crystal & symmetry & method & result \\
\hline
B4TeO8 & C2/c & r2SCAN meta-GGA & occupation n_2p per O atom 4.9; occupied O 2p band center relative to the valence band maximum -3.61 eV \\
calcium gallium arsenide (Ca$_{3}$Ga$_{2}$As$_{4}$) & Pnnm & r2SCAN meta-GGA & occupation n_4s per Ga atom 1.1; occupied Ga 4s band center relative to the valence band maximum -7.21 eV; occupation n_4p per Ga atom 1.9; occupation n_4s per As atom 1.6; occupied As 4s band center relative to the valence band maximum -10.51 eV; occupation n_4p per As atom 4.3 \\
Mn2Rb2Se6U & C2/m, no. 12 & r2SCAN+rVV10 & occupation n_4p per Rb atom 6.0; occupied Rb 4p band center relative to the Fermi level -11.54 eV; occupation n_3d per Mn atom 5.3; occupied Mn 3d band center relative to the Fermi level -3.30 eV; occupation n_6d per U atom 2.6; occupation n_5f per U atom 2.9 \\
strontium silver fluoride (SrAgF$_{4}$) & I4/mcm & r2SCAN meta-GGA & occupation n_4d per Ag atom 9.3; occupied Ag 4d band center relative to the valence band maximum -2.38 eV; occupation n_2p per F atom 5.7; occupied F 2p band center relative to the valence band maximum -2.86 eV \\
potassium sodium calcium chloride (K$_{2}$NaCaCl$_{5}$) & Cmc2$_{1}$ & r2SCAN+rVV10 & occupation n_3p per K atom 6.0; occupied K 3p band center relative to the valence band maximum -11.12 eV; occupation n_3p per Cl atom 5.8; occupied Cl 3p band center relative to the valence band maximum -1.02 eV \\
Y-Pd-In compound YPdIn$_{4}$ & Cmcm & r2SCAN meta-GGA & occupation n_5p per In atom 2.1; occupied In 5p band center relative to the Fermi level -3.37 eV \\
Na$_{2}$Fe(SO$_{4}$)F$_{3}$ & P2$_{1}$/m & r2SCAN+U & occupation n_3d per Fe atom 5.5; occupied Fe 3d band center relative to the valence band maximum -5.93 eV; occupation n_3p per S atom 1.2; occupied S 3p band center relative to the valence band maximum -5.90 eV; occupation n_2p per O atom 4.9; occupied O 2p band center relative to the valence band maximum -2.67 eV \\
nickel cobalt vanadium oxide (NiCoV$_{4}$O$_{12}$) & P1 & r2SCAN+U & occupation n_3d per Ni atom 8.1; occupied Ni 3d band center relative to the valence band maximum -2.79 eV; occupation n_3d per Co atom 7.1; occupied Co 3d band center relative to the valence band maximum -2.45 eV; occupation n_3d per V atom 2.9; occupied V 3d band center relative to the valence band maximum -3.93 eV \\
platinum indium germanide (PtInGe) & C2/m & r2SCAN meta-GGA & occupation n_5d per Pt atom 8.9; occupied Pt 5d band center relative to the Fermi level -3.97 eV; occupation n_5s per In atom 1.2; occupied In 5s band center relative to the Fermi level -5.59 eV; occupation n_5p per In atom 1.9; occupied In 5p band center relative to the Fermi level -3.99 eV \\
Ca-Ga-Sn compound Ca$_{2}$Ga$_{2}$Sn & Cmmm & r2SCAN meta-GGA & occupation n_4s per Ga atom 1.3; occupied Ga 4s band center relative to the Fermi level -6.39 eV; occupation n_4p per Ga atom 2.5; occupied Ga 4p band center relative to the Fermi level -2.64 eV; occupation n_5s per Sn atom 1.6; occupied Sn 5s band center relative to the Fermi level -7.10 eV \\
strontium manganese arsenide (Sr$_{2}$MnAs$_{2}$) & Cmc2$_{1}$ & r2SCAN+rVV10 & occupation n_3d per Mn atom 5.4; occupied Mn 3d band center relative to the valence band maximum -2.82 eV; occupation n_4s per As atom 1.8; occupied As 4s band center relative to the valence band maximum -9.67 eV; occupation n_4p per As atom 4.8; occupied As 4p band center relative to the valence band maximum -1.50 eV \\
Pd-Hf-Sn compound Pd$_{2}$HfSn & Pmmn & r2SCAN meta-GGA & occupation n_4d per Pd atom 9.3; occupied Pd 4d band center relative to the Fermi level -3.74 eV; occupation n_5d per Hf atom 2.9; occupied Hf 5d band center relative to the Fermi level -3.02 eV; occupation n_5s per Sn atom 1.3; occupied Sn 5s band center relative to the Fermi level -8.45 eV \\
palladium gallium antimonide (Pd$_{6}$Ga$_{2}$Sb) & P$\bar{6}$2m & r2SCAN meta-GGA & occupation n_5s per Sb atom 1.5; occupied Sb 5s band center relative to the Fermi level -10.29 eV; occupation n_5p per Sb atom 3.2; occupied Sb 5p band center relative to the Fermi level -4.52 eV \\
Ca-Au-Zn compound CaAu$_{2}$Zn$_{10}$ & Fmmm & r2SCAN meta-GGA & occupation n_5d per Au atom 9.8; occupied Au 5d band center relative to the Fermi level -5.34 eV; occupation n_3d per Zn atom 10; occupied Zn 3d band center relative to the Fermi level -7.67 eV \\
barium rhodium germanide (BaRhGe) & P4/nmm & r2SCAN+rVV10 & occupation n_4p per Ge atom 3.2; occupied Ge 4p band center relative to the Fermi level -3.00 eV \\
Cs-Ca-Zn-Bi compound Cs$_{2}$CaZnBi$_{2}$ & Ibam & r2SCAN+rVV10 & occupation n_6p per Bi atom 4.7; occupied Bi 6p band center relative to the valence band maximum -1.10 eV \\